Simulation summary

When F replacing O in strontianite (SrCO₃) (site 4c at 0.1 0.25 0.59) is calculated with r²SCAN with HSE06 band edges (remark: further charges may be stable), the zero-phonon line for hole capture in charge state 0 is 3.37 eV, the structural relaxation energy after a defect of charge 0 captures a hole is 2.91 eV, the average phonon energy for hole capture in charge state 0 is 60 meV, the lower bound on the Huang–Rhys factor S for hole capture in charge state 0 is 48.4 and the classical hole capture barrier from the configuration coordinate diagram (initial charge 0) is 0.02 eV.